Simulation summary

- NaLi2TaSSe3 in No. 8: r²SCAN (remark: doubtful) hole mass (harmonic mean over directions) 2.356 m_e
- ScTa3O9 in No. 62: GGA-PBEsol hole mass (harmonic mean over directions) 1.646 m_e, shear modulus (Hill average) 86.02 GPa, Young's modulus (Hill average) 215.9 GPa, Poisson's ratio (Hill average) 0.255, longitudinal speed of sound in a polycrystal 5.559 km/s
- Y4GaScN6 in No. 12: GGA-PBEsol hole mass (harmonic mean over directions) 0.408 m_e
- CsNbO3 in P4mm: GGA-PBEsol (remark: doubtful) hole mass (harmonic mean over directions) 1.607 m_e